DFT results

r2SCAN meta-GGA run on zircon-type LaPO4 finished: bulk/shear modulus ratio = 3.44, vl = 6.05 km s⁻¹, transverse elastic wave velocity vt = 2.77 km s⁻¹, Debye sound velocity vD = 3.12 km s⁻¹, characteristic Debye temperature Θ = 387 K, κ_min = 1.1 W/mK
r2SCAN meta-GGA run on BaZn2Ga6 in P4/mmm finished: absorption cross section per particle volume (C_abs/V) for a small sphere immersed in water, 400 to 700 nm = 7.0 μm²/μm³, absorption cross section per particle volume (C_abs/V) for a small sphere immersed in water, 700 to 1350 nm = 1.9 μm²/μm³
r2SCAN+rVV10 run on K5Bi4 in C2/m finished: magnetic moment = 0.00 Bohr magnetons per atom
N12 run on CsAgZrF6 in P312, neutral Cs vacancy, supercell of 54 atoms finished: total spin magnetic moment of the cell = 1 Bohr magnetons, largest atomic spin magnetic moment = 0.125 Bohr magnetons